Calculations on Y<sub>6</sub>PtAu<sub>5</sub> [Immm] with r2SCAN yield a permittivity at 633 nm (ε1) of -3.2 and a permittivity at 633 nm (ε2) of 5.0.
Calculations on a BaSrHf2O6(110) slab [No. 121] (top layer O, then Hf2O2, from the bulk band edges) with HSE06 yield a surface electron affinity of 1.0 eV.
With r2SCAN, we obtain for dolomite calcium magnesium carbonate [R-3] an electron Frohlich coupling of 5.30, an electron polaron binding of 351 meV, an electron polaron mass of 8.7 m_e, a hole Frohlich coupling of 12.0 and a mean longitudinal polar phonon of 62 meV.
Calculations on H<sub>i</sub> in Ba<sub>3</sub>Sc<sub>4</sub>O<sub>9</sub> [R-3m] with DD-RSH-CAM yield a transition level above valence band (+1/-1) of 3.93 eV and a transition level below conduction band (+1/-1) of 2.17 eV.
With r2SCAN, we obtain for the (Ti<sub>Ga</sub> + Sn<sub>Ga</sub>) complex in beta-gallium oxide a transition level above valence band (+2/+1) of 2.61 eV.
With rVV10, we obtain for C22H18N4O6S2 [P21/c] (+1% uniaxial strain along [100]) (remark: doubtful) a mean electron effective mass of 5.43 electron masses.
Calculations on the (21-30) surface of wurtzite AlN [P63mc] with r2SCAN yield a surface energy of 2.5 J/m².
With r2SCAN, we obtain for calcium nitride hydride [Fd-3m] an electron density of states mass of 1.7 m_e, an effective density of conduction states at 300 K of 5.3e+19 per cm³, a distance to the next conduction band of 0.82 eV, a hole mass of 5.2 m_e, a hole density of states mass of 12 m_e and an effective density of valence states at 300 K of 9.8e+20 per cm³.
With r2SCAN, we obtain for CsLa(CO<sub>3</sub>)<sub>2</sub> [C2/c] a bulk modulus of 51 GPa.
Calculations on Ni2MnAl [I4/mmm] with r2SCAN yield a density of 6.90 g/cm³.
With r2SCAN with HSE06 band edges, we obtain for Ga<sub>i</sub> in hexagonal gallium phosphide (remark: further charges may be stable) a transition level above valence band (+1/0) of 2.14 eV and a transition level below conduction band (+1/0) of 0.02 eV.
Calculations on CsAgSnBr<sub>6</sub> [P312] with HSE06 yield a computed least direct gap of 2.37 eV, a computed band gap with spin-orbit coupling of 2.30 eV and a computed least direct gap with spin-orbit coupling of 2.32 eV.
Calculations on RbCrTeO<sub>6</sub> [P312] (under 15 GPa pressure) with LDA yield a largest spin moment on one atom of 0.868 μB.
With PET-OMat-S (machine-learned potential), we obtain for Y<sub>3</sub>MnAl<sub>3</sub>Ge<sub>2</sub> [P-62m] (remark: not the ground state) a shear modulus (Hill average) of 57.35 GPa, a Young's modulus (Hill average) of 134.1 GPa, an elastic constant C11 of 128.3 GPa, an elastic constant C12 of 31.05 GPa, an elastic constant C13 of 42.09 GPa and an elastic constant C33 of 120.0 GPa.
Calculations on Zn<sub>Al</sub> in Sc<sub>4</sub>Cu<sub>2</sub>GaAl [R-3m] (1 of 4 replaced) with BEEF-vdW (remark: doubtful: it includes the strain energy of another functional's geometry) yield a substitution energy of 0.2 eV.
Calculations on Sr<sub>2</sub>CaAs<sub>2</sub> [Ibam] with HSE06 with spin–orbit coupling yield a undoped conductivity over relaxation time (900 K) of 0.00021 ×10¹⁸ per Ω m s.
Calculations on Y<sub>5</sub>Co<sub>2</sub>Au [I4/mcm] with r2SCAN yield a computed band gap of 0.0 eV.
Calculations on Sc<sub>6</sub>FeS<sub>2</sub> [P-62m] with r2SCAN yield a resistivity times mean free path along worst axis of 49.7 ×10⁻¹⁶ Ω m² and a spin polarisation of current of 1 %.
Calculations on AgGe<sub>2</sub>As<sub>3</sub> [Cc] with r2SCAN yield a shear modulus of 29 GPa and a Young's modulus of 75 GPa.
Calculations on europium dicarbide [C2/c] with r2SCAN yield a states at the Fermi level of 0.63 per eV per atom.
Calculations on Mg2RuSi2 [C2/m] with r2SCAN yield a shear modulus of 47.3 GPa, a Young's modulus of 123 GPa, a Poisson ratio of 0.30, a density of 4.07 g/cm³, a hydrostatic bulk modulus of 100 GPa and a universal anisotropy index of 0.55.
Calculations on Hf<sub>4</sub>CoNi [I422] with r2SCAN with spin–orbit coupling yield an orbital moments (spins along c, Hf) of 0.000 μB, an orbital moments (spins along c, Co) of 0.060 μB, an orbital moments (spins along c, Ni) of 0.016 μB, an orbital moments (spins along a, Hf) of -0.003 μB and an orbital moments (spins along a, Ni) of 0.007 μB.
With r2SCAN+U, we obtain for TbCoO3 [Pnma] a rms displacement at 298 K (Tb, a) of 0.060 Å, a rms displacement at 298 K (Tb, b) of 0.059 Å, a rms displacement at 298 K (Tb, c) of 0.063 Å, a rms displacement at 298 K (Co, a) of 0.051 Å, a rms displacement at 298 K (Co, b) of 0.049 Å and a rms displacement at 298 K (Co, c) of 0.051 Å.
Calculations on KZnVCl<sub>6</sub> [C2/c] with r2SCAN+U+rVV10 shifted to the HSE06 gap yield a refractive index at long wavelengths of 1.76, an electronic permittivity of 3.08, a refractive index at 589 nm of 1.79, a birefringence at long wavelengths of 0.037, a birefringence at 589 nm of 0.045 and a Abbe number of 28.